Computed values

A self-trapped hole in NH4MgPO4·6H2O [Pmn21] was studied in r2SCAN+rVV10, where its polaron binding energy equals 1.24 eV, its level position above the VBM equals 3.62 eV and its distortion energy E_dist equals 2.38 eV.
Within r2SCAN, Y4AsS3 [Pm-3m] is found to have a shear modulus μ of 55.7 GPa, a modulus of elasticity of 140 GPa, a Poisson's ratio of 0.25, a mass per unit volume of 4.96 g cm⁻³, an inverse volume compressibility of 94.4 GPa and a universal anisotropy index A^U of 1.3.
Within r2SCAN+rVV10, CaC2S2O6F6 [#148] is found to have a Bader volume averaged over Ca sites of 11.9 Å3, a Bader volume averaged over C sites of 3.2 Å3, a Bader volume averaged over S sites of 4.9 Å3, a Bader volume averaged over O sites of 18.1 Å3 and a Bader volume averaged over F sites of 15.9 Å3.
Within r2SCAN, Sc6AuIn3 [#11] is found to have an average Sc Bader charge of 1.31 e, an average Au Bader charge of -2.70 e and an average In Bader charge of -1.72 e.
Within r2SCAN, LaFe3Ge2 [P63/mmc] is found to have a shear modulus μ of 56.1 GPa, a modulus of elasticity of 142 GPa, a Poisson's ratio of 0.27, a mass per unit volume of 7.24 g cm⁻³, an inverse volume compressibility of 101 GPa and a universal anisotropy index A^U of 0.27.
Within r2SCAN, Sr2IO5 [C2] is found to have an atomic volume of 18 Å³/atom.
the 3C-SiC(001)–VIr3 interface was studied in r2SCAN, where its interfacial energy equals 1.52 J m⁻².
Within r2SCAN, Na3Ca3InP4 [#186] is found to have a Na c-axis RMS displacement at 298 K of 0.190 angstrom, a root mean square atomic displacement (Na, ⊥ c, 298 K) of 0.154 angstrom, a Ca c-axis RMS displacement at 298 K of 0.114 angstrom, a root mean square atomic displacement (Ca, ⊥ c, 298 K) of 0.132 angstrom, an In c-axis RMS displacement at 298 K of 0.100 angstrom and a root mean square atomic displacement (In, ⊥ c, 298 K) of 0.098 angstrom.
Within r2SCAN+U, TbCrO4 [#88] is found to have a terbium 5d occupation number per atom of 1.1, an occupied Tb 5d band centre relative to the VBM of -4.46 eV, a chromium 3d occupation number per atom of 3.9, an occupied Cr 3d band centre relative to the VBM of -4.64 eV, an oxygen 2p occupation number per atom of 4.8 and an occupied O 2p band centre relative to the VBM of -3.73 eV.
LaPtP [#194] was studied in r2SCAN, where its phosphorus 3p occupation number per atom equals 3.7 and its mean energy of the filled phosphorus 3p states measured from the Fermi level equals -3.80 eV.
Within r2SCAN+D3(BJ), BaSrZr2O6 [#146] is found to have a mean clamped-ion dielectric constant of 3.860, a mean long-wavelength refractive index of 1.965 and an optical anisotropy Δn (ne − no) of -0.101.
Within MACE-MPA-0 (machine-learned potential), Ni2AuAg [#225] is found to have a lowest zone-centre optic mode frequency (negative when imaginary) of 115.0 cm⁻¹.
Within PBEsol, La4In2O [I4/mmm] (wavelength: 633, thickness: 10) is found to have an average C_abs/V of a small sphere in water (λ = 400–700 nm) of 26.0 μm² per μm³, an average C_abs/V of a small sphere in water (λ = 700–1350 nm) of 6.0 μm² per μm³ and a mean interband contribution to Im ε between 800 and 2500 nm of 33.8.
Within r2SCAN, Sc4AsSe4 [#87] is found to have an As quadrupolar coupling magnitude of 60.7 MHz, a highest As NQR frequency of 30.3 MHz, a principal component of the electric field gradient at the selenium site of -4.67 ×10²¹ V/m² and a η of the EFG at Se of 0.04.
Within HSE06, CsNaS2 [#44] is found to have an atomic volume of 38 Å³/atom.
MnOsB2 [#187] was studied in r2SCAN, where its magnetic moment equals 0.0 Bohr magnetons per atom.
Within PBE0, the Sn(Si)-Hf(Si) associate in α-quartz SiO2 is found to have a complex binding energy ((Hf(Si)-Sn(Si))⁰ from Hf(Si)⁰ + Sn(Si)⁰, isolated defects minus complex) of -0.23 eV.
Within G0W0 with spin-orbit coupling, ZnAl2O4 spinel is found to have a calculated Eg of 7.2 eV.
Within HSE06, the Sn(Hf)-La(Hf) associate in monoclinic HfO2 [#14] is found to have a metastable (-/2-) double acceptor level above the valence band of 5.09 eV, a metastable (-/2-) double acceptor level below the conduction band of 0.60 eV, a metastable (2-/3-) triple acceptor level above the valence band of 4.34 eV and a metastable (2-/3-) triple acceptor level below the conduction band of 1.35 eV.
Within r2SCAN+rVV10 shifted to the HSE06 gap, In4SeS5 [#59] is found to have a zero-frequency electronic refractive index of 2.64, a high-frequency dielectric constant of 6.95, a n at 589 nm of 2.84, a birefringence Δn at long wavelengths of 0.157, a birefringence value (Δn) at λ = 589 nm of 0.356 and a photon energy at which the direct absorption coefficient reaches 1 μm⁻¹ of 1.47 eV.
Within r2SCAN with HSE06 band edges, v(S) in CaCu2S2 [#164] is found to have a no. of unpaired e⁻ (charge +2) of 0.00, a no. of unpaired e⁻ (charge 0) of 0.00, a no. of unpaired e⁻ (charge -1) of 1 and a no. of unpaired e⁻ (charge -2) of 0.00.
Within r2SCAN, K2LaBiTe4 [#10] is found to have a hole effective mass mh* harmonically averaged over directions of 0.638 m₀.
DyAgTe2 [#113] was studied in r2SCAN + SOC (remark: The undoped crystal's own electrons and holes change the coefficient by 10 μV/K or more up to 10¹⁸ per cm³ at 900 K, and the second set's often at heavier doping and lower temperature too. Those values hang on the gap, and on giving electrons and holes the same relaxation time. r2SCAN usually makes a gap too narrow. In the DFT code and without spin-orbit coupling, HSE06 gives these bands a gap of 1.42 eV), where its Seebeck coefficient at zero doping and T = 600 K equals 126 μV K⁻¹ and its Seebeck coefficient at zero doping and T = 900 K equals 66 μV K⁻¹.
TlScCr2O8 [#164] was studied in r2SCAN, where its calculated direct gap Eg,dir with spin-orbit coupling included equals 2.66 eV.
Ta6MoFe [#139] was studied in r2SCAN, where its shear modulus μ equals 82.1 GPa, its modulus of elasticity equals 217 GPa, its Poisson's ratio equals 0.32, its mass per unit volume equals 15.3 g cm⁻³, its inverse volume compressibility equals 207 GPa and its universal anisotropy index A^U equals 0.05.
Within r2SCAN+rVV10, Cs3Pm2BiS6 [#12] is found to have an average Cs Bader charge of 0.79 e, an average Pm Bader charge of 1.96 e, an average Bi Bader charge of 1.38 e and an average S Bader charge of -1.28 e.
ZrNF [#166] was studied in r2SCAN, where its r2SCAN gap without SOC equals 2.44 eV.
Fm-3m Pd(110) on I4/mcm Co2B(101) was studied in r2SCAN+rVV10, where its separation work equals 4.47 J m⁻², its d_min (film–substrate) equals 2.11 angstrom and its contact potential difference equals 0.38 eV.
NiSc2NpO8 [#12] was studied in r2SCAN+U shifted to the HSE06 gap, where its zero-frequency electronic refractive index equals 2.35, its high-frequency dielectric constant equals 5.52, its n at 589 nm equals 2.56, its birefringence Δn at long wavelengths equals 0.300, its birefringence value (Δn) at λ = 589 nm equals 0.286 and its photon energy at which the direct absorption coefficient reaches 1 μm⁻¹ equals 2.19 eV.
Within r2SCAN+U, Na2LiMn(CO3)(PO4) [P21/m] is found to have a valence-band hole effective mass at an angle of 9° to the reciprocal axis c* of 31 m₀ and a m*h,b of 45 m₀.
Within PBEsol, Sc3InN4 [#221] (under 1.5 GPa pressure) is found to have a lowest zone-centre optic mode frequency (negative when imaginary) of 159.3 cm⁻¹, a mean phonon thermal conductivity κph at a temperature of 300 K of 19.73 W/(m·K) and a directionally averaged lattice thermal conductivity at 300 K without isotope scattering of 19.75 W/(m·K).
Within r2SCAN with hybrid band edges, the Al0.5Hf0.5O1.27N0.32–Si interface (remark: a learned potential made the glass; this method failed its lab check) is found to have a conduction-band offset ΔEc (barrier for electrons) of 1.134 eV and a valence-band offset ΔEv (barrier for holes) of 3.261 eV.